According to r2SCAN, LaCoSb3 in Pbcm, orthorhombic has a La 5d projected DOS at the Fermi level (states/eV per La atom) of 0.28, a La 4f projected DOS at the Fermi level (states/eV per La atom) of 0.076, a Co 3d projected DOS at the Fermi level (states/eV per Co atom) of 0.70, a Sb 5s projected DOS at the Fermi level (states/eV per Sb atom) of 0.032 and a Sb 5p projected DOS at the Fermi level (states/eV per Sb atom) of 0.25.